DFT results

VMo2B6 (R-3m) by PBEsol (remark: doubtful: the cell and its end members may not have kept one structure) → E_mix (ref. VB2 and MoB2, both P6/mmm) 7.234 meV per atom